Simulation summary

We ran r2SCAN+rVV10 on CsSnS2 [C2] and found that its magnetic moment is 0.00 μB per formula unit.

When AgBi2VO6 [Cc] is calculated with r2SCAN meta-GGA, the net magnetic moment is 0.00 μB per formula unit.

When Ag3PdF8 [C222] is calculated with r2SCAN meta-GGA, the magnetic moment per formula unit is 0.98 μB.

We ran r2SCAN+rVV10 on Cu2GaSe2I [I-4m2] and found that its total spin moment per formula unit is 0.00 μB.

We ran DFT (PBEsol) on gamma′-Ni3Al and found that its net moment is 0.70 μB/formula unit.

When Cr2P4O13 [P2_1/c] is calculated with r2SCAN+U (remark: the magnetic order is undecided), the net magnetic moment is 3.00 μB/formula unit.

We ran r2SCAN+rVV10 on Mg6TiO8 [Fm-3m] and found that its magnetic moment per formula unit is 0.00 μB.

We ran r2SCAN meta-GGA on Zr4Ti3Ge2C6 [P63/mmc] and found that its magnetic moment is 0.00 μB/formula unit.

We ran optB86b-vdW on L-SbOF and found that its net moment per formula unit is 0.00 μB.

We ran N12 on VIr2Te4Se2 [Cm] (remark: another spin order may be lower) and found that its net magnetic moment is 1.41 μB/formula unit.

We ran r2SCAN+rVV10 on Hg2SO4 [C2/c] and found that its total magnetic moment is 0.00 μB per formula unit.

When CaNd8S9F8 [P4/nmm] is calculated with r2SCAN meta-GGA (remark: 4f moments left out), the magnetic moment per formula unit is 0.00 μB.

We ran DFT (PBEsol) on 211 MAX phase Cr2AlC and found that its net magnetic moment is 0.00 μB/formula unit.

When tau-boride Zr2Co21B6 is calculated with r2SCAN meta-GGA (remark: the magnetic order is undecided), the net magnetic moment is 27.54 μB per formula unit.

When Sr3Al4Si2 [P-3m1] is calculated with r2SCAN meta-GGA, the total spin moment is 0.00 μB per formula unit.

When Nb2Pd [Fmmm] is calculated with r2SCAN meta-GGA, the magnetic moment is 0.00 μB/formula unit.

When KLiBa2Th4CO3F12 [Cmmm] is calculated with r2SCAN+rVV10, the magnetic moment per formula unit is 0.00 μB.

We ran r2SCAN meta-GGA on Ta2W3Sb2 [I4/mmm] and found that its magnetic moment per formula unit is 0.00 μB.

We ran r2SCAN+U+rVV10 on ZnMnCl4 [Cmcm] and found that its total spin moment per formula unit is 0.00 μB.

We ran r2SCAN meta-GGA on Ba2BiScO5 [I4mm] and found that its magnetic moment is 0.00 μB per formula unit.

When YRh3 [Pm-3m] is calculated with DFT (PBE), the net moment per formula unit is 0.00 μB.

We ran r2SCAN meta-GGA on Cu2BiMnSe4 [I-42m] (remark: another spin order may be lower) and found that its total spin moment is 4.01 μB/formula unit.

When Ag4CdIn [F-43m] is calculated with r2SCAN meta-GGA, the magnetic moment per formula unit is 0.00 μB.

When cubic SrVO3 is calculated with WC (remark: doubtful: the k-mesh, or the interpolation on it, may be too coarse), the total magnetic moment is 0.30 μB/formula unit.

We ran r2SCAN meta-GGA on MgIn [P4/mmm] and found that its total spin moment is 0.00 μB per formula unit.

When Ba2OsIr3B4 [P-4m2] is calculated with r2SCAN meta-GGA, the net magnetic moment is 0.00 μB/formula unit.

We ran r2SCAN+U on Bi2FeGaO6 [Pc] and found that its magnetic moment is 0.00 μB per formula unit.

We ran DFT (PBEsol) on VOF [Pnma] and found that its net magnetic moment per f.u. is 2.00 μ_B.

We ran r2SCAN+rVV10 on Ag3ReBr2Cl6 [C2/m] and found that its magnetic moment is 2.00 μB per formula unit.

When FeCo4Al5 [P4/mmm] is calculated with PBEsol+SOC, the total moment μ_tot is 0.28 μB per formula unit.

When MgNiIr2 [C2/m] is calculated with r2SCAN meta-GGA, the magnetic moment is 1.06 μB per formula unit.

When Ba3ZrSe5 [P6_3/mcm] is calculated with r2SCAN+rVV10 (remark: the magnetic order is undecided), the magnetic moment per formula unit is 0.00 μB.